formula; symmetry; case; functional; remark; result
marcasite-type cobalt diarsenide; -; conduction electrons; r2SCAN+SOC; The undoped crystal's own electrons and holes change the coefficient by 10 μV/K or more up to 10²¹ per cm³ at 300 K, up to 10²¹ at 600 K and up to 10²¹ at 900 K, and the second set's often at heavier doping and lower temperature too. Those values hang on the overlap, and on giving electrons and holes the same relaxation time. r2SCAN can close a real gap. HSE06 gives these bands no gap; "Seebeck coefficient (1e+18 cm⁻³ doping, 600 K) -15 μV K⁻¹; Seebeck coefficient (1e+19 cm⁻³ doping, 600 K) -15 μV K⁻¹; Seebeck coefficient (1e+20 cm⁻³ doping, 600 K) -15 μV K⁻¹; Seebeck coefficient (1e+21 cm⁻³ doping, 600 K) -14 μV K⁻¹"
Ag2SnTe3; #36; conduction electrons; r2SCAN+SOC; The undoped crystal's own electrons and holes change the coefficient by 10 μV/K or more up to 10¹⁹ per cm³ at 600 K and up to 10²⁰ at 900 K, and the second set's often at heavier doping and lower temperature too. Those values hang on the gap, and on giving electrons and holes the same relaxation time. r2SCAN usually makes a gap too narrow. HSE06 gives these bands a gap of 0.38 eV; "Seebeck coefficient (1e+18 cm⁻³ doping, 600 K) -118 μV K⁻¹; Seebeck coefficient (1e+19 cm⁻³ doping, 600 K) -185 μV K⁻¹; Seebeck coefficient (1e+20 cm⁻³ doping, 600 K) -165 μV K⁻¹; Seebeck coefficient (1e+21 cm⁻³ doping, 600 K) -67 μV K⁻¹"
wolframite-type gallium niobate; -; p-type conduction; r2SCAN+SOC; -; "Seebeck coefficient (1e+18 cm⁻³ doping, 600 K) 840 μV K⁻¹; Seebeck coefficient (1e+19 cm⁻³ doping, 600 K) 642 μV K⁻¹; Seebeck coefficient (1e+20 cm⁻³ doping, 600 K) 444 μV K⁻¹; Seebeck coefficient (1e+21 cm⁻³ doping, 600 K) 249 μV K⁻¹"
rhombohedral YOF; R-3m; holes; HSE06+SOC; -; "Seebeck coefficient (1e+18 cm⁻³ doping, 600 K) 782 μV K⁻¹; Seebeck coefficient (1e+19 cm⁻³ doping, 600 K) 584 μV K⁻¹; Seebeck coefficient (1e+20 cm⁻³ doping, 600 K) 386 μV K⁻¹; Seebeck coefficient (1e+21 cm⁻³ doping, 600 K) 189 μV K⁻¹"
K2SiO2(NH2)2; #14; conduction electrons; r2SCAN+SOC; -; "Seebeck coefficient (1e+18 cm⁻³ doping, 600 K) -490 μV K⁻¹; Seebeck coefficient (1e+19 cm⁻³ doping, 600 K) -294 μV K⁻¹; Seebeck coefficient (1e+20 cm⁻³ doping, 600 K) -122 μV K⁻¹"
ordered GaSb0.25As0.75; #215; conduction electrons; r2SCAN+SOC; The undoped crystal's own electrons and holes change the coefficient by 10 μV/K or more up to 10¹⁸ per cm³ at 900 K, and the second set's often at heavier doping and lower temperature too. Those values hang on the gap, and on giving electrons and holes the same relaxation time. r2SCAN usually makes a gap too narrow. HSE06 gives these bands a gap of 0.69 eV; "Seebeck coefficient (1e+18 cm⁻³ doping, 600 K) -209 μV K⁻¹; Seebeck coefficient (1e+19 cm⁻³ doping, 600 K) -103 μV K⁻¹; Seebeck coefficient (1e+20 cm⁻³ doping, 600 K) -97 μV K⁻¹"
KTmS2; #166; conduction electrons; HSE06; -; "Seebeck coefficient (1e+18 cm⁻³ doping, 600 K) -624 μV K⁻¹; Seebeck coefficient (1e+19 cm⁻³ doping, 600 K) -426 μV K⁻¹; Seebeck coefficient (1e+20 cm⁻³ doping, 600 K) -234 μV K⁻¹; Seebeck coefficient (1e+21 cm⁻³ doping, 600 K) -82 μV K⁻¹"
SrPt4As6; #15; conduction electrons; HSE06+SOC; -; "Seebeck coefficient (1e+18 cm⁻³ doping, 600 K) -401 μV K⁻¹; Seebeck coefficient (1e+19 cm⁻³ doping, 600 K) -304 μV K⁻¹; Seebeck coefficient (1e+20 cm⁻³ doping, 600 K) -132 μV K⁻¹; Seebeck coefficient (1e+21 cm⁻³ doping, 600 K) -41 μV K⁻¹"
calcium arsenate; #166; p-type conduction; r2SCAN+SOC; -; "Seebeck coefficient (1e+18 cm⁻³ doping, 600 K) 821 μV K⁻¹; Seebeck coefficient (1e+19 cm⁻³ doping, 600 K) 622 μV K⁻¹; Seebeck coefficient (1e+20 cm⁻³ doping, 600 K) 425 μV K⁻¹; Seebeck coefficient (1e+21 cm⁻³ doping, 600 K) 231 μV K⁻¹"
AgZnAsO4; #82; p-type conduction; HSE06+SOC; -; "Seebeck coefficient (1e+18 cm⁻³ doping, 600 K) 799 μV K⁻¹; Seebeck coefficient (1e+19 cm⁻³ doping, 600 K) 600 μV K⁻¹; Seebeck coefficient (1e+20 cm⁻³ doping, 600 K) 402 μV K⁻¹; Seebeck coefficient (1e+21 cm⁻³ doping, 600 K) 205 μV K⁻¹"
Bi3TaO7; #2; p-type conduction; HSE06+SOC; -; "Seebeck coefficient (1e+18 cm⁻³ doping, 600 K) 695 μV K⁻¹; Seebeck coefficient (1e+19 cm⁻³ doping, 600 K) 497 μV K⁻¹; Seebeck coefficient (1e+20 cm⁻³ doping, 600 K) 301 μV K⁻¹; Seebeck coefficient (1e+21 cm⁻³ doping, 600 K) 114 μV K⁻¹"
Na6Be8O11; #2; p-type conduction; r2SCAN+SOC; -; "Seebeck coefficient (1e+18 cm⁻³ doping, 600 K) 795 μV K⁻¹; Seebeck coefficient (1e+19 cm⁻³ doping, 600 K) 596 μV K⁻¹; Seebeck coefficient (1e+20 cm⁻³ doping, 600 K) 398 μV K⁻¹; Seebeck coefficient (1e+21 cm⁻³ doping, 600 K) 200 μV K⁻¹"
Bi2Te2S; #11; conduction electrons; r2SCAN+SOC; The undoped crystal's own electrons and holes change the coefficient by 10 μV/K or more up to 10¹⁹ per cm³ at 300 K, up to 10²⁰ at 600 K and up to 10²⁰ at 900 K, and the second set's often at heavier doping and lower temperature too. Those values hang on the gap, and on giving electrons and holes the same relaxation time. r2SCAN usually makes a gap too narrow. HSE06 gives these bands a gap of 0.18 eV; "Seebeck coefficient (1e+18 cm⁻³ doping, 600 K) -162 μV K⁻¹; Seebeck coefficient (1e+19 cm⁻³ doping, 600 K) -173 μV K⁻¹; Seebeck coefficient (1e+20 cm⁻³ doping, 600 K) -175 μV K⁻¹; Seebeck coefficient (1e+21 cm⁻³ doping, 600 K) -49 μV K⁻¹"
CaTa4O11; #182; conduction electrons; HSE06+SOC; -; "Seebeck coefficient (1e+18 cm⁻³ doping, 600 K) -740 μV K⁻¹; Seebeck coefficient (1e+19 cm⁻³ doping, 600 K) -541 μV K⁻¹; Seebeck coefficient (1e+20 cm⁻³ doping, 600 K) -345 μV K⁻¹; Seebeck coefficient (1e+21 cm⁻³ doping, 600 K) -161 μV K⁻¹"
suredaite (PbSnS3); -; p-type conduction; HSE06+SOC; -; "Seebeck coefficient (1e+18 cm⁻³ doping, 600 K) 597 μV K⁻¹; Seebeck coefficient (1e+19 cm⁻³ doping, 600 K) 399 μV K⁻¹; Seebeck coefficient (1e+20 cm⁻³ doping, 600 K) 205 μV K⁻¹; Seebeck coefficient (1e+21 cm⁻³ doping, 600 K) 42 μV K⁻¹"
molybdenum dinitride; #194; conduction electrons; HSE06+SOC; -; "Seebeck coefficient (1e+18 cm⁻³ doping, 600 K) -725 μV K⁻¹; Seebeck coefficient (1e+19 cm⁻³ doping, 600 K) -527 μV K⁻¹; Seebeck coefficient (1e+20 cm⁻³ doping, 600 K) -329 μV K⁻¹; Seebeck coefficient (1e+21 cm⁻³ doping, 600 K) -141 μV K⁻¹"